DFT results

crystal; space group; case; theory; remark; result; experiment
BiCdO2Cl; P21/m; geometry from r2SCAN plus rVV10 nonlocal correlation; PBEsol-1/2; -; computed energy band gap 4.35 eV; -
ZrO2 (zirconium oxide); P42/nmc; Ru_i center; DD-RSH-CAM; further charges may be stable; "(4+/3+) thermodynamic transition level above the valence band edge 1.45 eV; (4+/3+) thermodynamic transition level below the conduction band edge 5.21 eV; (3+/2+) thermodynamic transition level above the valence band edge 2.70 eV; (3+/2+) thermodynamic transition level below the conduction band edge 3.96 eV; (2+/0) thermodynamic transition level above the valence band edge 5.00 eV; (2+/0) thermodynamic transition level below the conduction band edge 1.66 eV"; -
stannite CCdTS; I-42m; Fe_Cu center, 1/8 substitution; r2SCAN meta-GGA; -; "lattice parameter along the a axis 5.586 angstrom; unit-cell edge length c 10.93 angstrom; ⟨dNN⟩ (dopant site, 4-fold coordination) 2.319 angstrom; ΔV_atom/V_atom 0.618 %"; -
La8PtPd5; I-4; V_La^0 center (next to 2 Pd and 1 Pt), vs. pure elements, 28 atoms/cell; HSE06 hybrid DFT; doubtful: it includes the strain energy of another functional's geometry; E_form 1.77 eV; -
BaIrSbO6; P312; (10-10) surface, ending in Sb over 2 O, from the bulk band edges; HSE06 hybrid DFT; -; valence band maximum below the vacuum level 6.10 eV; -
AlV2O4(101) slab; I41/amd; top layer half a plane of V, then Al; r2SCAN meta-GGA; -; surface energy per unit area 2.22 J m-2; -
Sr2NF (strontium nitride fluoride); Fd-3m; V_N^0 center, μ_N at the N-rich limit; r2SCAN meta-GGA; -; E_form 2.92 eV; -
BaGaF5; P212121; free carriers (electrons); r2SCAN + spin-orbit coupling; -; "Seebeck coefficient (1e+18 cm⁻³ doping, 300 K) -424 uV/K; Seebeck coefficient (1e+19 cm⁻³ doping, 300 K) -231 uV/K; Seebeck coefficient (1e+20 cm⁻³ doping, 300 K) -81 uV/K"; -
In(101) [I4/mmm] grown on CuAu3(100) [Pm-3m], lattice match 3; -; -; r2SCAN+rVV10; -; "interfacial work of separation 2.23 J m-2; shortest interatomic distance across the interface 2.70 angstrom; Φ(In) − Φ(CuAu3) -0.961 eV"; -
TaNbCo6; Fm-3m; -; GGA-PBEsol; -; room-temperature resistivity 11.2 uOhm cm; -
SnS (tin(II) sulfide); P21/m; +2% (001) biaxial strain, out-of-plane dimension fixed; optB88-vdW; -; effective mass of electrons 0.23 m_e; unstrained SnS (Pnma): electron mass 0.45 m_e (density-of-states, approximate)
PaI4 (protactinium(IV) iodide); C2/c; -; r2SCAN+rVV10; -; largest magnetic moment from the spin density integrated over an atomic sphere 1.01 μB; -
F-43m BeTe(100) on P-4m2 InGaP2(001) [zincblende (100)], fit 4; -; -; r2SCAN+rVV10 with HSE06 band edges; not checked against measurements; "valence band offset Ev(BeTe) − Ev(InGaP2) 0.45 eV; conduction band offset Ec(BeTe) − Ec(InGaP2) 1.05 eV"; -
InSiTe3; P-31m; +2.4% (0001) biaxial strain, out-of-plane dimension fixed; HSE06+D3; -; wavenumber of the lowest-lying optical phonon at the Brillouin zone centre (negative if imaginary) 32.07 cm^-1; -
a-O63.64La18.18Hf18.18; -; -; r2SCAN+rVV10; "a learned potential made the glass; this method failed its lab check; its conductivities tend to be low"; "thermal conductivity at room temperature from Allen-Feldman theory 0.761 W m-1 K-1; thermal diffusivity D at room temperature 0.332 mm²/s"; -
Y2NbRu3; Cmmm; -; r2SCAN meta-GGA; -; "plasma frequency ωp 4.57 eV; Fermi-surface rms average of vF 7.20 ×10⁵ m/s; λ × ρ0 17.5 ×10⁻¹⁶ Ω m²; plasma frequency along the direction where it is lowest 4.39 eV; largest principal plasma frequency 4.81 eV; product of bulk resistivity and mean free path (ρ0λ) along the optimal axis 15.9 ×10⁻¹⁶ Ω m²"; -
KPdPuS3; Cmcm; -; HSE06 hybrid DFT; -; computed energy band gap 0.67 eV; -
HfSnO4; Pmn21; +2% strain applied along the [001] axis; r2SCAN meta-GGA; -; "lattice parameter along the a axis 3.196 angstrom; b-axis length 9.470 angstrom; unit-cell edge length c 4.892 angstrom; mass per unit volume 8.102 g/cm^3; nearest-neighbor distance averaged over all atoms 2.072 angstrom; smallest first-neighbour distance of oxygen 2.069 angstrom"; -
C6H11Cl5OZr; P-1; -; r2SCAN+rVV10; -; "number of 2p electrons per oxygen atom in filled states 4.6; centre of gravity of the occupied O 2p states with respect to the top of the valence band -4.19 eV; number of 3p electrons per chlorine atom in filled states 5.3; centre of gravity of the occupied Cl 3p states with respect to the top of the valence band -1.28 eV"; -
Ag2MgSnS4; P-42m; N_S center, at the defect's most favorable μ limit; r2SCAN with HSE06 band edges; -; formation energy (EF = Eg/2) 3.44 eV; -
Ga2CrMoO6(100) slab; C2/c; top layer Ga, then O, from the bulk band edges; r2SCAN+U; -; valence band maximum below the vacuum level 6.80 eV; -
amorphous Ti85Ba10Zr5 oxide; -; -; r2SCAN+rVV10; a learned potential made the glass; "constant-volume specific heat (harmonic approximation, 100 K) 0.225 kJ/(kg K); constant-volume specific heat (harmonic approximation, 150 K) 0.356 kJ/(kg K); constant-volume specific heat (harmonic approximation, 200 K) 0.460 kJ/(kg K); constant-volume specific heat (harmonic approximation, 250 K) 0.538 kJ/(kg K); constant-volume specific heat (harmonic approximation, 300 K) 0.596 kJ/(kg K); constant-volume specific heat (harmonic approximation, 400 K) 0.671 kJ/(kg K)"; -
NiP2S6; C2; -; HSE06 hybrid DFT; -; "computed direct band gap 1.10 eV; computed electronic band gap Eg with SOC included 0.98 eV"; -
γ-H2CdO2; -; (001) in-plane biaxial strain of +3%; GGA-PBEsol; -; "wavenumber of the lowest-lying optical phonon at the Brillouin zone centre (negative if imaginary) 70.61 cm^-1; relative permittivity εr (electronic contribution, averaged over directions) 3.628; static refractive index n(0) averaged over directions 1.905"; unstrained H2CdO2 (P-3m1): refractive index 1.802 (at 589 nm, middle principal value)